According to DFT (r2SCAN), SrCu2In5 in Immm has an E_form of -0.3 eV atom⁻¹.